Calculated properties

## HgCu₂SiSe₃S (Cm)
DFT (r2SCAN) results
vibrational entropy (50 K): 50.4 J/(mol K)
vibrational entropy (100 K): 119.2 J/(mol K)
vibrational entropy (200 K): 224.0 J/(mol K)
vibrational entropy (298 K): 295.2 J/(mol K)
vibrational entropy (600 K): 428.8 J/(mol K)
vibrational entropy (1000 K): 529.6 J/(mol K)